Calculations on Ti₂GaAl₃O₁₀ (Cm) with DFT-PBEsol yield a cell volume V of 333.5 Å³ and a number of formula units Z of 2. With DFT-r2SCAN, we obtain for Pt₇Co (Fm3̄m) a unit-cell volume (Z = 4) of 478.4 Å³ and a volume per atom of 14.95 Å³.